Calculated properties

Q: What does PBEsol give for FeNi3S4 [P-43m]?
A: The volume of the unit cell (Z = 1) is 127.9 Å³.

Q: What does r2SCAN+U+rVV10 give for triiron tetraoxide [Imma]?
A: The unit cell volume is 298.5 Å³, the number of atoms in the cell is 28 and the volume per atom is 10.66 Å³.